{"formula": "chalcopyrite CdSiSb2", "xc": "r2SCAN+rVV10", "E_above_hull [meV per atom]": 79, "cohesive energy [eV/atom]": 2.90, "crystallographic density D_x [g cm⁻³]": 5.33, "formation energy per atom including spin-orbit coupling [eV/atom]": 0.039}
{"formula": "CsHg2Cl4", "sg": "P-1", "xc": "r2SCAN+rVV10", "E_above_hull [meV per atom]": 58, "cohesive energy [eV/atom]": 2.30, "crystallographic density D_x [g cm⁻³]": 5.29, "formation energy per atom including spin-orbit coupling [eV/atom]": -1.222}
{"formula": "NaSbTeO6", "sg": "P-31c", "xc": "r²SCAN", "E_above_hull [meV per atom]": 0.0, "cohesive energy [eV/atom]": 4.01, "crystallographic density D_x [g cm⁻³]": 5.06, "formation energy per atom including spin-orbit coupling [eV/atom]": -1.454}
{"formula": "triclinic NaCuSc2Cl8", "sg": "P-1, triclinic", "xc": "r2SCAN+rVV10", "E_above_hull [meV per atom]": 53, "cohesive energy [eV/atom]": 4.10, "crystallographic density D_x [g cm⁻³]": 2.65}
{"formula": "Mn3Ga2Cl8", "sg": "C2/m", "xc": "r2SCAN+U+rVV10", "E_above_hull [meV per atom]": 78, "crystallographic density D_x [g cm⁻³]": 2.92}
{"formula": "cubic antiperovskite Sr3AsN", "xc": "r2SCAN+rVV10", "E_above_hull [meV per atom]": 27, "cohesive energy [eV/atom]": 3.85, "crystallographic density D_x [g cm⁻³]": 4.49}
{"formula": "rhombohedral Tl2Ba(SeO3)2", "sg": "R-3m, rhombohedral", "xc": "r2SCAN+rVV10", "E_above_hull [meV per atom]": 117, "cohesive energy [eV/atom]": 4.03, "crystallographic density D_x [g cm⁻³]": 4.48, "formation energy per atom including spin-orbit coupling [eV/atom]": -1.324}
{"formula": "monoclinic IrBrCl6", "sg": "C2/c, monoclinic", "xc": "r2SCAN+rVV10", "E_above_hull [meV per atom]": 26, "cohesive energy [eV/atom]": 2.56, "crystallographic density D_x [g cm⁻³]": 3.95, "formation energy per atom including spin-orbit coupling [eV/atom]": -0.461}